According to r²SCAN+rVV10, Sr$_{2}$SiTe$_{2}$Se$_{2}$ (P2$_{1}$/m) has a crystal density of 4.84 g/cm^3, a formation energy with respect to competing phases of -7 meV/atom and a crystal binding energy relative to isolated atoms of 4.15 eV atom⁻¹.

At the DFT (r2SCAN) level, Ba$_{6}$SrYb$_{2}$Al$_{6}$O$_{18}$ (Pnnm) shows a crystal density of 5.40 g/cm^3, a formation energy with respect to competing phases of 16 meV/atom and a crystal binding energy relative to isolated atoms of 5.94 eV atom⁻¹.

According to DFT (r2SCAN), Ge$_{3}$MoN$_{3}$ (P$\bar{1}$) (NSP calculation) has a crystal density of 6.36 g/cm^3, a crystal binding energy relative to isolated atoms of 4.71 eV atom⁻¹ and an electronic density of states at the Fermi level N(E$_{F}$) of 0.102 per eV per atom.

At the r²SCAN+rVV10 level, amorphous Ti$_{0.61}$Hf$_{0.31}$Pb$_{0.08}$O$_{1.92}$ (remark: a learned potential made the glass) shows a volumetric mass density of 6.23 g/cm^3.

At the r²SCAN+rVV10 level, amorphous Al$_{0.46}$Si$_{0.38}$Hf$_{0.16}$O$_{1.77}$ (remark: a learned potential made the glass) shows a volumetric mass density of 3.89 g/cm^3.

At the r²SCAN+rVV10 level, amorphous In6Te76Se18 (remark: a learned potential made the glass) shows a mass per unit volume of 5.623 g/cm^3, a Young's modulus of elasticity of 20.724 GPa, a mean coordination number (MCN) of 2.463, a mean nearest-neighbour bond distance of 2.787 angstrom and a formation energy E$_{f}$ of 0.028 eV atom⁻¹.

According to DFT (r2SCAN), Bi$_{5}$SnS$_{5}$ (C2/m) has a crystal density of 7.097 g/cm^3, an average nearest-neighbor distance of 2.786 angstrom, a lattice parameter a of 13.25 angstrom, a lattice constant b of 5.926 angstrom, a lattice parameter c of 8.267 angstrom and a β (conventional cell) of 107.4 °.

At the r²SCAN+rVV10 level, CsMoO$_{3}$F (P4bm) shows a crystal density of 4.94 g/cm^3, a formation energy with respect to competing phases of 5 meV/atom and a crystal binding energy relative to isolated atoms of 5.17 eV atom⁻¹.

According to r²SCAN+rVV10, KBa$_{2}$NiCl$_{3}$ (P4/mmm) has a crystal density of 3.37 g/cm^3, a formation energy with respect to competing phases of 302 meV/atom and a crystal binding energy relative to isolated atoms of 3.67 eV atom⁻¹.

According to DFT (r2SCAN), Ga$_{4}$Al$_{2}$As$_{3}$Bi$_{3}$ (P3m1) has a crystal density of 6.018 g/cm^3, an average nearest-neighbor distance of 2.546 angstrom, a lattice parameter a of 4.248 angstrom, a lattice parameter c of 20.91 angstrom and an average distance from the Bi site to its 4 nearest neighbors of 2.686 angstrom.

At the DFT (r2SCAN) level, NiTa3S6 (P6322) shows a crystal density of 7.61 g/cm^3, a formation energy with respect to competing phases of -10 meV/atom, a crystal binding energy relative to isolated atoms of 5.78 eV atom⁻¹ and an electronic density of states at the Fermi level N(E$_{F}$) of 0.25 per eV per atom.

According to DFT (r2SCAN), CaNb$_{2}$S$_{6}$ (P1) has a crystal density of 3.53 g/cm^3, a formation energy with respect to competing phases of 105 meV/atom, a crystal binding energy relative to isolated atoms of 4.90 eV atom⁻¹ and an electronic density of states at the Fermi level N(E$_{F}$) of 0.45 per eV per atom.

According to DFT (r2SCAN), CaSn$_{3}$O$_{7}$ (P$\bar{1}$) has a crystal density of 6.01 g/cm^3 and a crystal binding energy relative to isolated atoms of 4.95 eV atom⁻¹.

At the hybrid DFT (HSE06) level, CaPb$_{4}$Te$_{2}$Se$_{3}$ (Cm) shows a crystal density of 7.276 g/cm^3, an average nearest-neighbor distance of 3.043 angstrom, a lattice parameter a of 14.05 angstrom, a lattice constant b of 6.291 angstrom, a lattice parameter c of 9.924 angstrom and a β (conventional cell) of 134.9 °.

According to DFT (r2SCAN), Ca$_{3}$Pt$_{2}$In (Fd$\bar{3}$m) has a crystal density of 7.26 g/cm^3, a formation energy with respect to competing phases of 165 meV/atom, a crystal binding energy relative to isolated atoms of 4.07 eV atom⁻¹ and an electronic density of states at the Fermi level N(E$_{F}$) of 0.43 per eV per atom.

At the r²SCAN+rVV10 level, amorphous Zn–Ga–Hf–O (23.2 at.% Zn, 16.7 at.% Ga, 3.9 at.% Hf and 56.1 at.% O) (remark: a learned potential made the glass) shows a volumetric mass density of 5.90 g/cm^3.

According to r²SCAN+rVV10, amorphous Ge$_{0.46}$Se$_{0.38}$Sb$_{0.16}$ (remark: a learned potential made the glass) has a mass per unit volume of 5.094 g/cm^3, a Young's modulus of elasticity of 36.142 GPa, a mean coordination number (MCN) of 3.113, a mean nearest-neighbour bond distance of 2.529 angstrom and a formation energy E$_{f}$ of -0.050 eV atom⁻¹.

According to r²SCAN+U, LaCoRuO$_{6}$ (P312) has a crystal density of 5.81 g/cm^3.

According to r²SCAN0, Mg16ThSi7O32 (I-42m) has a crystal density of 4.09 g/cm^3.

At the DFT (r2SCAN) level, Mg$_{2}$HgZn$_{2}$S$_{5}$ (I$\bar{4}$m2) shows a crystal density of 4.08 g/cm^3, a formation energy with respect to competing phases of 35 meV/atom and a crystal binding energy relative to isolated atoms of 3.22 eV atom⁻¹.

At the r²SCAN+rVV10 level, amorphous Ta$_{0.68}$Zr$_{0.18}$Al$_{0.14}$O$_{2.27}$ (remark: a learned potential made the glass) shows a volumetric mass density of 6.88 g/cm^3.

According to r²SCAN+rVV10, amorphous Al48Si24B19Zr9 oxide (remark: a learned potential made the glass) has a mass per unit volume of 2.882 g/cm^3, a Young's modulus of elasticity of 95.838 GPa, a cation coordination number (mean) of 4.190, a mean nearest-neighbour bond distance of 1.742 angstrom and a formation energy E$_{f}$ of -3.033 eV atom⁻¹.

At the r²SCAN+rVV10 level, NiTiTe$_{4}$ (P2/m) shows a crystal density of 7.00 g/cm^3, a formation energy with respect to competing phases of 110 meV/atom, a crystal binding energy relative to isolated atoms of 3.74 eV atom⁻¹ and an electronic density of states at the Fermi level N(E$_{F}$) of 0.44 per eV per atom.

According to DFT (r2SCAN), Cu$_{3}$Sb (P4/nmm) has a crystal density of 7.78 g/cm^3, a formation energy with respect to competing phases of 84 meV/atom, a crystal binding energy relative to isolated atoms of 3.47 eV atom⁻¹ and an electronic density of states at the Fermi level N(E$_{F}$) of 0.29 per eV per atom.